DFT results

Q: What does DFT-r2SCAN give for EuC2 (C2/c)?
A: The total magnetic moment is 0.00 μB per formula unit.

Task: estimate the r2SCAN+rVV10 result for Pd5TlSe (P4/mmm).
Answer: net magnetic moment 0.00 μB per formula unit

Q: What does r2SCAN+U give for AcMoO3 (Pnma)?
A: The net moment m per formula unit is 0.00 Bohr magnetons.

Q: What does SCAN give for MnPtNi2 (P4/mmm)?
A: The total magnetization is 5.50 μB per formula unit.

Task: estimate the DFT-r2SCAN result for Sr2CoO4 (P2_1).
Answer: net moment 0.00 μB/formula unit

Task: estimate the vdW-DF-cx result for K2Sr8Te9 (P4/nmm).
Answer: total spin moment 0.00 μB per formula unit

Q: What does r2SCAN+rVV10 give for Y2NbS5 (P-3)?
A: The total magnetic moment is 0.2 μB per formula unit.

Task: estimate the DFT-r2SCAN result for Hf2W3Re (P6_3/mmc).
Answer: total spin moment 0.00 μB per formula unit

Task: estimate the DFT-r2SCAN result for Ni3Rh3Ga2 (Pmmm).
Answer: total magnetic moment 0.00 μB per formula unit

Task: estimate the DFT-PBEsol result for CrAu7 (Fm-3m).
Answer: magnetic moment per formula unit 4.39 μB

Q: What does DFT-PBEsol give for Gd4NiCr2TiO12 (P-1)?
A: The magnetic moment is 24.0 μB/formula unit.

Task: estimate the DFT-r2SCAN result for LuIrGe (Pnma).
Answer: total spin moment 0.00 μB per formula unit

Q: What does DFT-r2SCAN give for HfNbSi2 (P2_1/c)?
A: The magnetic moment is 0.00 μB/formula unit.

Q: What does r2SCAN+rVV10 give for Cs2NaInBi2 (Ibam)?
A: The net moment is 0.00 μB/formula unit.

Task: estimate the SCAN result for Co2Ir (I4/mmm).
Answer: total spin moment 0.00 μB/formula unit

Task: estimate the DFT-r2SCAN result for YHf2TaO8 (P2/c).
Answer: total spin moment 0.00 μB/formula unit